Mg4TeSe3 [R3m, No. 160], substitutional manganese impurity at the magnesium site, Wyck. 3a, frac. coords. 0 0 0, most defect-favoring growth limit by r2SCAN+rVV10 with HSE06 band edges -> E_form at the VBM (q = -1) 3.14 eV
SnAg2Cu [C2/m, No. 12] by SOGGA -> mean density of states in a window of roughly ±0.4 eV centred on EF 0.300 states/eV per atom
Ga(010) contact to monolayer MoSSe (Se side down) by r2SCAN+rVV10 -> ideal work of separation (unrelaxed) 0.313 J/m2, interfacial separation d_int 3.497 Å, WF of the contact 4.893 eV
crystalline Nb3MoC4/a-HfO2 stack, with 4.5 O/nm² at the interface by r2SCAN with HSE06 band edges (remark: a learned potential made the glass; doubtful) -> p-type Schottky barrier 3.765 eV